Calculated properties

- Cu2Mg3O5 (copper magnesium oxide) [#5]: PBEsol+DMFT at 600 K, paramagnetic maximum instantaneous local moment along a single axis (DMFT) 0.94 μB, DMFT long-time local moment along one axis in the paramagnetic state, maximum over sites 0.87 μB